[r2SCAN meta-GGA] BaSrPt in Pnma, no. 62, treated as non-magnetic: density ρ = 6.11 g cm⁻³, cohesive energy Ec = 3.86 eV/atom, DOS(EF) = 0.528 per eV per atom
[r2SCAN meta-GGA] Sr2RuP in P4/nmm: density ρ = 3.99 g cm⁻³, energy above the convex hull of competing phases = 103 meV atom⁻¹, cohesive energy Ec = 4.01 eV/atom, DOS(EF) = 0.91 per eV per atom
[r2SCAN meta-GGA] NaLiY₂Te₄ in Imma, no. 74: density ρ = 4.91 g cm⁻³, energy above the convex hull of competing phases = 7 meV atom⁻¹, cohesive energy Ec = 4.05 eV/atom
[r2SCAN+rVV10] KCdAlSb₂ in Cmme, no. 67: density ρ = 4.65 g cm⁻³, energy above the convex hull of competing phases = 28 meV atom⁻¹, cohesive energy Ec = 2.70 eV/atom
[r2SCAN meta-GGA] TlCuMnSe₂ in I-4m2, no. 119: density ρ = 6.98 g cm⁻³, energy above the convex hull of competing phases = -16 meV atom⁻¹, cohesive energy Ec = 3.45 eV/atom
[r2SCAN meta-GGA] spinel Lu₂CdS₄: density ρ = 5.80 g cm⁻³, energy above the convex hull of competing phases = -23 meV atom⁻¹, cohesive energy Ec = 4.99 eV/atom; vs observed: density = 5.85 g/cm³ (spinel)
[r2SCAN meta-GGA] Na₇LiO₄ in Pm, no. 6: density ρ = 2.64 g cm⁻³, energy above the convex hull of competing phases = 73 meV atom⁻¹, cohesive energy Ec = 3.07 eV/atom
[rev-vdW-DF2] rhombohedral bismuth triselenide in R-3m, no. 166: density ρ = 7.49 g cm⁻³; vs observed: density = 7.51 g/cm³ (tetradymite)
[r2SCAN+D4] TiOCl2 in Imm2: density ρ = 2.84 g cm⁻³, energy above the convex hull of competing phases = 96 meV atom⁻¹; vs observed: TiOCl2 (phase not stated): density = 2.45 g/cm³ (298 K)
[r2SCAN meta-GGA] RbAlSiO4 in Pna21: density ρ = 3.16 g cm⁻³, energy above the convex hull of competing phases = -49 meV atom⁻¹, cohesive energy Ec = 5.94 eV/atom; vs observed: density = 3.14 g/cm³
[r2SCAN meta-GGA] TaAl₂ in P6₃/mmc, no. 194: density ρ = 8.38 g cm⁻³, cohesive energy Ec = 5.31 eV/atom, DOS(EF) = 0.636 per eV per atom
[DFT (PBE)] CaSn3 in Pm-3m: density ρ = 6.04 g cm⁻³, energy above the convex hull of competing phases = -36 meV atom⁻¹, cohesive energy Ec = 3.25 eV/atom, DOS(EF) = 0.25 per eV per atom; vs observed: density = 6.01 g/cm³ (273 K)
[DFT (PBE)] NaIn₂Sn in P4/mmm, no. 123: density ρ = 5.81 g cm⁻³, energy above the convex hull of competing phases = 15 meV atom⁻¹, cohesive energy Ec = 2.33 eV/atom, DOS(EF) = 0.39 per eV per atom
[DFT (PBEsol)] CsCl-type PdMg in Pm-3m, no. 221: density ρ = 6.981 g cm⁻³, nearest-neighbor distance averaged over all atoms = 2.723 Å, cell parameter a = 3.145 Å, mean Mg-site bond distance (CN = 8) = 2.723 Å; vs observed: a = 3.17 Å (B2)
[r2SCAN meta-GGA] Cu₄TiSe₄ in P-43m, no. 215: density ρ = 5.80 g cm⁻³, energy above the convex hull of competing phases = 6 meV atom⁻¹, cohesive energy Ec = 3.95 eV/atom
[r2SCAN+rVV10] In2Te2Se in R3m: density ρ = 5.82 g cm⁻³, cohesive energy Ec = 3.09 eV/atom